First-principles data

r²SCAN predicts that Ca3Sc3Si2TaO14 (space group P321) has a unit cell volume of 301.0 Å³, a number of atoms in the cell of 23 and a volume per atom of 13.09 Å³.

LDA gives Fe3HgC (space group Pm-3m) (remark: doubtful) a unit cell volume (5 atoms) of 54.44 Å³.